Compound & Space group & System & Theory & Result \\
\hline
NiMn$_{2}$Te$_{2}$ & Ibam, No. 72 & - & r²SCAN+rVV10 & magnetization M 0.00 μB per atom \\
LaAu2Zn & Cmcm & - & r²SCAN & plasma energy 4.25 eV; v$_{F}$,rms 4.82 ×10⁵ m/s; electrical resistivity times electron MFP 14.2 ×10⁻¹⁶ Ω m²; lowest plasma frequency ω$_{p}$ 3.99 eV; largest principal plasma frequency 4.49 eV; figure of merit ρλ along the optimal transport axis 12.8 ×10⁻¹⁶ Ω m² \\
lithium peroxide (Li$_{2}$O$_{2}$) & P-6m2, No. 187 & p-type conduction & HSE06 + spin-orbit coupling & Seebeck coefficient at 600 K and a carrier concentration of 1e+18 cm⁻³ 773 μV/K; Seebeck coefficient at 600 K and a carrier concentration of 1e+19 cm⁻³ 575 μV/K; Seebeck coefficient at 600 K and a carrier concentration of 1e+20 cm⁻³ 378 μV/K; Seebeck coefficient at 600 K and a carrier concentration of 1e+21 cm⁻³ 191 μV/K \\
BaPd$_{2}$InSn(001) slab & P4/nmm, No. 129 & - & r²SCAN & surface energy 0.82 J m-2 \\